Computed values

Q: What does r2SCAN+U give for O$_6$Sr$_3$Ti$_2$ (Immm)?
A: The plasma frequency is 1.50 eV, the rms Fermi velocity is 3.28 ×10⁵ m/s, the resistivity times mean free path is 72.6 ×10⁻¹⁶ Ω m², the lowest plasma frequency is 0.24 eV, the highest plasma frequency is 2.58 eV and the resistivity times mean free path along best axis is 24.9 ×10⁻¹⁶ Ω m².

Q: What does r2SCAN give for Al$_2$CoGaIr$_2$Ti$_3$ (Amm2)?
A: The largest spin moment within a sphere is 0.73 μB.

Q: What does r2SCAN+rVV10 give for inverse perovskite Ba$_3$GeO (Pnma) (absolute temperature 300 K)?
A: The median free path (heat carriers) is 9.3 nm, the median speed (heat carriers) is 1.7 km/s and the median lifetime (heat carriers) is 6.4 ps.

Q: What does HSE06 give for the Mg$_{Zr}$-H$_{i}$ complex in monoclinic O$_2$Zr?
A: The binding energy (positive if they attract) (Mg_Zr(-2) + H_i(+1) → Mg_Zr–H_i(-1)) is 0.95 eV and the binding energy (positive if they attract) (Mg_Zr(-2) + H_i(-1) → Mg_Zr–H_i(-3)) is -0.18 eV.

Task: estimate the r2SCAN+D3(BJ) result for C$_3$H$_5$N$_3$O$_8$ (Cmc2$_1$) (at a pressure of 2 GPa) (remark: doubtful).
Answer: hole mass (harmonic mean over directions) 5.125 m_e

Q: What does r2SCAN give for Au$_3$PtSr$_2$ (Pmm2)?
A: The elastic constant (C44) is 13.4 GPa, the elastic constant (C55) is 19.9 GPa and the elastic constant (C66) is 23.2 GPa.

Q: What does r2SCAN give for S$_3$Sr$_2$Zn (Pnma)?
A: The strongest infrared line is 191 cm-1, the strongest infrared line's intensity is 522 km/mol, the total infrared intensity is 2032 km/mol and the highest polar longitudinal frequency is 331 cm-1.

Task: estimate the r2SCAN result for Sc4Ru2PdCu (R-3m).
Answer: reflectance (450 nm) 43 %, reflectance (550 nm) 43 %, reflectance (633 nm) 54 % and reflectance (650 nm) 56 %

Task: estimate the r2SCAN result for GaZn$_5$ (Amm2).
Answer: colour CIELAB (L*) 92, colour CIELAB (a*) -2, colour CIELAB (b*) -3 and colour CIELAB (C*) 3

Q: What does r2SCAN+rVV10 give for a film of Zr (10$\bar{1}$0) (P6$_3$/mmc) on ZnSb$_2$O$_6$ (101) (P4$_2$/mnm) (remark: this method failed a lab check: work of separation)?
A: The work of separation is 6.64 J/m².

Task: estimate the rev-vdW-DF2 result for AgBiZr (P4/nmm).
Answer: density 9.64 g/cm³ and states at Fermi level 0.629 per eV per atom

Task: estimate the PBEsol result for K4Cu2PSb (Amm2).
Answer: elastic Debye temperature 188.4 K

Task: estimate the r2SCAN+rVV10 result for K$_2$Pa$_2$Te$_5$ (Cmce).
Answer: mean Bader charge (K) 0.80 e, mean Bader charge (Pa) 1.81 e and mean Bader charge (Te) -1.04 e

Q: What does r2SCAN+U give for Ba2BiCu4O8 (Cmmm)?
A: The net magnetic moment is 0.00 μB per atom.

Q: What does r2SCAN+rVV10 give for MnTa$_2$Ti$_3$ (R$\bar{3}$m)?
A: The formation energy is -0.01 eV per atom.

Q: What does r2SCAN give for Al$_2$C$_2$Hf$_3$Nb (P3m1)?
A: The plasma frequency is 3.48 eV, the rms Fermi velocity is 4.89 ×10⁵ m/s, the resistivity times mean free path is 21.8 ×10⁻¹⁶ Ω m², the lowest plasma frequency is 2.50 eV, the highest plasma frequency is 3.88 eV and the resistivity times mean free path along best axis is 18.7 ×10⁻¹⁶ Ω m².

Task: estimate the r2SCAN result for the (010) surface of BaFeN2 (Cmce) (ending in Ba over 2 N, from the bulk band edges) (remark: The ionisation energy lies outside the usual range, so it may be wrong).
Answer: surface electron affinity 0.64 eV

Task: estimate the r2SCAN result for Sc2Ti2O7 (C2/m) (at 300 K).
Answer: lattice thermal conductivity (a) 7.7 W/(m K), lattice thermal conductivity (b) 6.4 W/(m K) and lattice thermal conductivity (c) 6.5 W/(m K)

Task: estimate the r2SCAN+rVV10 result for Al$_2$MgSe$_2$Te$_2$ (P1).
Answer: elastic constant (C24) -7.0 GPa, elastic constant (C25) 2.1 GPa, elastic constant (C26) 1.4 GPa, elastic constant (C34) -5.9 GPa, elastic constant (C35) 0.0 GPa and elastic constant (C36) -0.3 GPa

Task: estimate the an optimally tuned hybrid with spin-orbit coupling result for AsIn$_3$S$_3$ (Cm).
Answer: calculated band gap 1.61 eV

Q: What does r2SCAN give for FeNiSi (P6$_3$/mmc)?
A: The log moment slope with log volume is 0.96 and the hydrostatic bulk modulus is 193 GPa.

Q: What does r2SCAN+SOC give for AuHf$_5$ (Cmmm)?
A: The formation energy is -0.13 eV per atom.

Task: estimate the r2SCAN result for Mg$_3$MnRh$_4$ (Im$\bar{3}$m).
Answer: formation energy -0.48 eV per atom

Q: What does HSE06 with spin–orbit coupling give for hole-type charge carriers in I$_3$PbTl (Cmcm)?
A: The Seebeck coefficient at 900 K (doping 1e+18 per cm³) is 707 μV/K, the Seebeck coefficient at 900 K (doping 1e+19 per cm³) is 509 μV/K, the Seebeck coefficient at 900 K (doping 1e+20 per cm³) is 313 μV/K and the Seebeck coefficient at 900 K (doping 1e+21 per cm³) is 129 μV/K.

Q: What does r2SCAN+rVV10 give for a film of Al (111) (Fm$\bar{3}$m) on InP (111)A (F$\bar{4}$3m), coincidence cell 4?
A: The shortest distance across is 2.36 Å and the interface dipole is -1.15 eV.

Task: estimate the r2SCAN+rVV10 shifted to the HSE06 gap result for C$_{16}$H$_{18}$FNO$_2$ (C2).
Answer: refractive index at 589 nm (at 40° from c) 1.66, refractive index at 589 nm (at 44° from a) 1.68 and refractive index at 589 nm (along b) 1.76

Q: What does r2SCAN give for a-WN (atomic ratio W:N = 80:20) (remark: a learned potential made the glass; not converged)?
A: The thermopower at 300 K is -2.2 μV/K.

Q: What does r2SCAN+rVV10 give for Cl$_5$ILa$_2$ (Pm)?
A: The formation energy is -2.67 eV per atom.

Q: What does HSE06 give for C$_2$H$_6$O$_6$S$_2$Zn (Cc)?
A: The calculated band gap is 5.46 eV.

Q: What does PET-OMat-S (machine-learned potential) give for CoMnNi$_2$Pd$_2$ (P2/m) (under uniaxial strain of +1.5% in the [010] direction)?
A: The energy relative to the unstrained cell is 1.299 meV/atom and the uniaxial stress, positive in tension is 2.008 GPa.

Q: What does r2SCAN with HSE06 band edges give for Si on Ga's site in SrGaTaO5 (C2/c) (remark: further charges may be stable)?
A: The transition level above valence band (+1/0) is 4.79 eV and the transition level below conduction band (+1/0) is 0.44 eV.

Q: What does r2SCAN give for CoFe$_5$ (Cmmm)?
A: The resistivity times mean free path along worst axis is 10.2 ×10⁻¹⁶ Ω m² and the spin polarisation of current is 59 %.